First-principles data

- MnP-type NiSi (Pnma): DFT-PBEsol unit-cell volume 94.45 Å³, number of atoms in the cell 8
- Ta3W2 (I4/mmm): DFT-PBEsol unit-cell volume 167.3 Å³, number of formula units Z 2
- Ba₅Zn₆ intermetallic (Cmmm): revTPSS unit-cell volume 707.7 Å³, number of atoms in the cell 22, volume per atom 32.17 Å³
- RbMo₃O₆S₂ (C2/m): DFT-r2SCAN unit-cell volume 553.0 Å³, number of formula units Z 2